Q: What does r2SCAN give for PrCuAl3 (I4mm)?
A: The formation enthalpy is -0.51 eV atom⁻¹.

Q: What does PET-OMAD-S (machine-learned potential) give for ordered CdSe₀.₂₅S₀.₇₅ (#38)?
A: The formation enthalpy is -0.61 eV atom⁻¹.

Q: What does r2SCAN give for Sc₁₁Ni₄Zn₉ (#65)?
A: The N_3d(E_F) of Sc in states/(eV·Sc atom) is 0.81, the N_3d(E_F) of Ni in states/(eV·Ni atom) is 0.24 and the N_3d(E_F) of Zn in states/(eV·Zn atom) is 0.012.

Task: estimate the LDA result for Y₂ZnSi (#123) (remark: doubtful).
Answer: density of states N(E) averaged over approximately E_F ± 0.2 eV 0.473 states/eV per atom

Q: What does r2SCAN+rVV10 give for CsIn₂Cl₃ (#26)?
A: The electron effective mass m* is 0.90 m0.

Task: estimate the r2SCAN result for CsBe₄P₃ (#123).
Answer: minimum optical phonon frequency ω_min at the Γ point (imaginary modes negative) 72.43 cm^-1

Task: estimate the r2SCAN+rVV10 result for AuGa₅Te₈ (#111).
Answer: computed band gap 0.53 eV

Q: What does r2SCAN+rVV10 give for C₇H₄AgBrO₃ (#14)?
A: The C44 is 6.7 GPa, the C55 is 5.1 GPa, the C66 is 13.6 GPa, the C15 is -0.9 GPa, the C25 is -2.6 GPa and the C35 is -8.5 GPa.

Q: What does DD-RSH-CAM give for magnesium replacing yttrium in weberite-type Y₃TaO₇ (#20) (Wyckoff position 8c at (0.23, 0.27, 0.26))?
A: The trap level E_t − E_v (3+/2+) is 1.59 eV, the trap depth E_c − E_t (3+/2+) is 4.92 eV, the trap level E_t − E_v (2+/1+) is 1.93 eV, the trap depth E_c − E_t (2+/1+) is 4.58 eV, the trap level E_t − E_v (1+/1-) is 1.97 eV and the trap depth E_c − E_t (1+/1-) is 4.53 eV.

Task: estimate the r2SCAN result for Sc4CoCu2Zn (R-3m).
Answer: average net Bader charge per Sc atom 1.47 e, average net Bader charge per Co atom -1.64 e, average net Bader charge per Cu atom -1.46 e and average net Bader charge per Zn atom -1.30 e

Task: estimate the GAM result for SrPdAg (#74).
Answer: computed band gap 0.00 eV

Q: What does r2SCAN give for OsTe₂ (#58)?
A: The distance to the convex hull is 0.0 meV per atom, the cohesive energy is 4.37 eV atom⁻¹, the volumetric mass density is 10.61 g cm⁻³ and the formation energy per atom including spin-orbit coupling is -0.127 eV atom⁻¹.

Task: estimate the r2SCAN result for CaAs₂O₆ (#162).
Answer: fully quasi-harmonic mean linear thermal expansivity at T = 300 K computed with r2SCAN 6.2 ×10⁻⁶ K⁻¹, percentage of the positive CTE contribution offset by negative-Grüneisen modes at 300 K (r2SCAN) 2 % and ratio of lattice thermal conductivity to coefficient of linear thermal expansion at 300 K (r2SCAN) 2.82 MW/m

Q: What does r2SCAN+rVV10 give for GeSiTe₃ (#2)?
A: The modulus of rigidity is 6 GPa and the E-modulus is 16 GPa.

Task: estimate the r2SCAN result for TaRhAgCu (#216).
Answer: density of states N(E) averaged over approximately E_F ± 0.2 eV 0.890 states/eV per atom and ⟨v_F⟩ 2.873 10⁵ m/s

Q: What does BLYP give for rutile ZnF₂?
A: The cell parameter a is 4.842 Å and the length of lattice vector c is 3.198 Å.
When it is measured, a = 4.72, c = 3.14 Å (rutile).

Q: What does r2SCAN give for RuPd₂Pt₉ (#123)?
A: The total magnetic moment per atom is 0.00 μ_B/atom.

Task: estimate the r2SCAN with spin–orbit coupling result for CB electrons in AgGaGeSe₄ (#82).
Answer: maximum PF/τ at 300 K 8.9 ×10¹⁰ W/(m K² s), maximum PF/τ at 600 K 21 ×10¹⁰ W/(m K² s) and maximum PF/τ at 900 K 29 ×10¹⁰ W/(m K² s)

Task: estimate the r2SCAN+U result for Ag₂CuFeF₇ (#15).
Answer: hole effective mass along the b axis 7.4 m0, hole eff. mass (2° from a) 15 m0 and hole effective mass m_h* at 2° from the (001) normal 42 m0

Task: estimate the r2SCAN with HSE06 band edges result for 4H-SiC (0001) covered by Pb (remark: this method failed its lab check).
Answer: Schottky barrier Φ_n 1.38 eV and Schottky barrier Φ_p 1.75 eV

Task: estimate the r2SCAN result for beta′-AgZn (#221).
Answer: ⟨v_F²⟩^(1/2) 1.54 ×10⁶ m/s, logarithmic average phonon frequency ω_log 9.1 meV, Allen–Dynes root-mean-square phonon frequency ω_2 12 meV, product λ⟨ω²⟩ of electron-phonon coupling strength and mean-square phonon energy 58 meV², phonon energy ħω where cumulative λ(ω) reaches λ/2 8.9 meV and ħω_max 23 meV

Q: What does HSE06 give for nitrogen replacing oxygen in SnPO₃F (#14) (on the 4e position, fractional coordinates 0.31, 0.19, 0.54)?
A: The trap level E_t − E_v (1+/0) is 0.93 eV, the trap depth E_c − E_t (1+/0) is 3.52 eV, the trap level E_t − E_v (0/1-) is 1.01 eV and the trap depth E_c − E_t (0/1-) is 3.45 eV.

Task: estimate the r2SCAN result for Ti₂V₄In₃C₃ (#15).
Answer: number of 5p electrons per indium atom in filled states 2.3, occupied In 5p band center relative to the Fermi level -3.46 eV, number of 2p electrons per carbon atom in filled states 3.3 and occupied C 2p band center relative to the Fermi level -4.32 eV

Task: estimate the HSE06 result for interstitial H in chalcopyrite AgGaSe2 (I-42d).
Answer: trap level E_t − E_v (1+/1-) 1.31 eV and trap depth E_c − E_t (1+/1-) 0.13 eV